Computed values

Crystal & Space group & Method & Result \\
\hline
Mn3ZnN & Pm-3m & PBE & unit cell volume 56.20 Å³; number of formula units Z 1 \\
RbPN2 & Fd-3m & r2SCAN & unit cell volume (32 atoms) 419.2 Å³ \\
Y7ScO12 & C2/c & r2SCAN & unit cell volume (80 atoms) 1162 Å³ \\
BeZnSn2As4 & I-42m & ωB97X & unit cell volume (16 atoms) 380.3 Å³ \\
Cs2MgH4 & Pnma & r2SCAN & unit cell volume 653.2 Å³; number of atoms in the cell 28 \\
Li3Pa2TiSe6 & C2/m & r2SCAN & unit cell volume (Z = 2) 533.5 Å³ \\
Cd3ZnO4 & P-43m & HSEsol & unit cell volume 116.9 Å³; number of formula units Z 1 \\
InGaS2 & R3m & r2SCAN & unit cell volume (hexagonal axes, 12 atoms) 299.3 Å³ \\
NaTl3Pa2Te6 & C2/m & r²SCAN+rVV10 & unit cell volume (Z = 2) 848.2 Å³ \\
Sr2ZrAlO6 & Fm-3m & HSE12+SOC & unit cell volume 493.4 Å³; number of atoms in the cell 40 \\
Ti6Cu2RuZn3 & Cmmm & r2SCAN & unit cell volume 354.7 Å³; number of atoms in the cell 24 \\
LiLaMgAg & F-43m & r2SCAN & unit cell volume (16 atoms) 381.4 Å³ \\
Ba5CaSr3Mg3 & Cmm2 & SG4 & unit cell volume 1121 Å³; number of formula units Z 2 \\
TlVSbCl6 & P312 & r²SCAN+U+rVV10 & unit cell volume 265.1 Å³; number of atoms in the cell 9 \\
Cu3Ni & I4/mmm & PBEsol & unit cell volume (Z = 2) 88.17 Å³ \\
Ti3VC3N & R3m & r2SCAN & unit cell volume (hexagonal axes) 231.4 Å³; number of formula units Z 3 \\